First-principles data

[r²SCAN] Zr5SnSb3 [P6_3/mcm, hexagonal]: optical reflectivity R at 450 nm = 45 %, optical reflectivity R at 550 nm = 49 %, optical reflectivity R at 633 nm = 53 %, optical reflectivity R at 650 nm = 53 %
[r²SCAN] ordered ZrPdAgIn0.5Al0.5 [P-4m2, tetragonal]: optical reflectivity R at 450 nm = 37 %, optical reflectivity R at 550 nm = 42 %, optical reflectivity R at 633 nm = 44 %, optical reflectivity R at 650 nm = 45 %
[r²SCAN] Ca3Ag2Zn4 [C2/m, monoclinic]: optical reflectivity R at 450 nm = 74 %, optical reflectivity R at 550 nm = 68 %, optical reflectivity R at 633 nm = 69 %, optical reflectivity R at 650 nm = 70 %
[r²SCAN+U] Ba2V2O5 [P4/mmm, tetragonal]: optical reflectivity R at 450 nm = 21 %, optical reflectivity R at 550 nm = 16 %, optical reflectivity R at 633 nm = 13 %, optical reflectivity R at 650 nm = 12 %
[r²SCAN] Mg3Pt7 [C2/m, monoclinic]: optical reflectivity R at 450 nm = 58 %, optical reflectivity R at 550 nm = 59 %, optical reflectivity R at 633 nm = 61 %, optical reflectivity R at 650 nm = 62 %
[r²SCAN] VAs2 [C2/m]: optical reflectivity R at 450 nm = 54 %, optical reflectivity R at 550 nm = 52 %, optical reflectivity R at 633 nm = 51 %, optical reflectivity R at 650 nm = 51 %
[r²SCAN] SrMg2InGa [I4mm]: optical reflectivity R at 450 nm = 41 %, optical reflectivity R at 550 nm = 63 %, optical reflectivity R at 633 nm = 68 %, optical reflectivity R at 650 nm = 67 %
[r²SCAN] Mg3Co2P2 [Cmcm]: optical reflectivity R at 450 nm = 38 %, optical reflectivity R at 550 nm = 44 %, optical reflectivity R at 633 nm = 50 %, optical reflectivity R at 650 nm = 51 %
[r²SCAN] Y3Ru2Hg [P4/mmm, tetragonal]: optical reflectivity R at 450 nm = 39 %, optical reflectivity R at 550 nm = 49 %, optical reflectivity R at 633 nm = 52 %, optical reflectivity R at 650 nm = 52 %
[r²SCAN] Ag2Au2Zn7 [C2/m, monoclinic]: optical reflectivity R at 450 nm = 70 %, optical reflectivity R at 550 nm = 75 %, optical reflectivity R at 633 nm = 77 %, optical reflectivity R at 650 nm = 77 %
[r²SCAN+rVV10] Ba2GeSbAs [P21/m]: optical reflectivity R at 450 nm = 36 %, optical reflectivity R at 550 nm = 32 %, optical reflectivity R at 633 nm = 32 %, optical reflectivity R at 650 nm = 32 %
[r²SCAN] TiCoNi2 [P4/mmm, tetragonal]: optical reflectivity R at 450 nm = 65 %, optical reflectivity R at 550 nm = 70 %, optical reflectivity R at 633 nm = 69 %, optical reflectivity R at 650 nm = 69 %
[r²SCAN] Pd12ZnBi3 [P4/mmm, tetragonal]: optical reflectivity R at 450 nm = 65 %, optical reflectivity R at 550 nm = 67 %, optical reflectivity R at 633 nm = 65 %, optical reflectivity R at 650 nm = 64 %
[r²SCAN] Ca2AgAu2Zn [Ibam, orthorhombic]: optical reflectivity R at 450 nm = 64 %, optical reflectivity R at 550 nm = 67 %, optical reflectivity R at 633 nm = 67 %, optical reflectivity R at 650 nm = 66 %
[r²SCAN] LaPt5Ga2 [Immm]: optical reflectivity R at 450 nm = 57 %, optical reflectivity R at 550 nm = 58 %, optical reflectivity R at 633 nm = 56 %, optical reflectivity R at 650 nm = 56 %
[r²SCAN] ordered MgIn4.5Ga0.5 [P4/mmm, tetragonal]: optical reflectivity R at 450 nm = 91 %, optical reflectivity R at 550 nm = 91 %, optical reflectivity R at 633 nm = 91 %, optical reflectivity R at 650 nm = 91 %